Simulation summary

Ni2In-type FeMnGe (P6₃/mmc); GGA-PBEsol (remark: other calculations of this phase find no net moment); magnetic moment 2.73 μB per formula unit
full-Heusler AlFeCo₂; LDA; net moment per formula unit 4.96 μB
Cu₃Co (Fm3̄m); r²SCAN (remark: another spin order may be lower); net magnetic moment 1.95 μB per formula unit
SnNiNa₂O₄ (P2/m); r2SCAN+U; M_tot 0.00 μB per formula unit
K₃CaP₂O₈ (C2/m); r²SCAN; net moment 1.00 μB/formula unit
luzonite-type Ga₃InN₄; r2SCANh; total magnetic moment 0.00 μB/formula unit
Ni₂La (I4₁/amd); r²SCAN; total spin moment 0.20 μB/formula unit
HfTi₅CrN₇ (R3m); HSE (remark: another spin order may be lower); net moment m per formula unit 2.00 μ_B
Al₅NiCo (R3m); r²SCAN (remark: another spin order may be lower); total magnetic moment 0.79 μB/formula unit
MnNa₂Cl₄ (P4₂/mmc); r2SCAN+U; net moment per formula unit 0.00 μB
Mn₂Ba₂GeAs₃ (Pm); r²SCAN; magnetic moment per formula unit 0.00 μB
Pd4Ni4Pt (I4/mmm); HSE12s (remark: doubtful: the cells may be in different spin or electronic states, so their differences needn't come from the stated change); net moment per formula unit 6.44 μB
Mn2TiO6 (P1); r²SCAN; net magnetic moment 0.00 μB per formula unit
NbMn2Ge2 (I4/mmm); r²SCAN; magnetic moment 5.39 μB per formula unit
Rh₂UGe₂ (P4/nmm); PBEsol+SOC (remark: not the ground state; doubtful); magnetic moment 1.26 μB per formula unit
K3Be2F7 (C2221); r2SCAN+rVV10; magnetic moment 0.00 μB/formula unit
SbB₁₅Se₁₆ (Cm); r2SCAN+D4; magnetic moment per formula unit 0.00 μB
CuPd₃Mn₂ (P4/mmm); WC; magnetic moment 0.00 μB per formula unit
Fe₂MnF₈ (I4̄2m); BEEF-vdW (remark: not the ground state; doubtful: the result may owe much to the strain of another method's geometry); magnetic moment per formula unit 14.87 μB
Al₃NiMn₂ (P4/mmm); GGA-PBEsol (remark: other calculations of this phase find no net moment); net magnetic moment 4.21 μB per formula unit
Al₄ThC₄ (I4/m); r2SCAN+rVV10; total spin moment 0.00 μB per formula unit
manganese(II) iodide (C2/m); r2SCAN+rVV10; net magnetic moment 0.00 μB per formula unit
calcium hafnate (Cmcm); GGA-PBE; magnetic moment 0.00 μB/formula unit
Ni₃Na₂O₇ (P1̄); r2SCAN+U; total spin moment 0.00 μB per formula unit
AlRhCoFe (F4̄3m); GGA-PBE; total magnetic moment 4.9 μB per formula unit
NiAgRb₂F₆ (Fm3̄m); r²SCAN; magnetic moment 1.0 μB/formula unit
L12 Pt₃Fe; SCAN (remark: not the ground state); magnetic moment per formula unit 4.79 μB
MnCaAs (P4/nmm); BEEF-vdW; magnetic moment 2.25 μB/formula unit
Co₂Mo₄C (Fd3̄m); GGA-PBE; total magnetic moment 0.73 μB/formula unit
WMnZn₂S₆ (P3̄); r2SCAN+rVV10 (remark: the magnetic order is undecided); magnetic moment 0.79 μB/formula unit
VSTe (I212121); LDA (remark: another spin order may be lower); magnetic moment 0.96 μB per formula unit
BeTh₂ (I4/mcm); r²SCAN; magnetic moment 0.00 μB/formula unit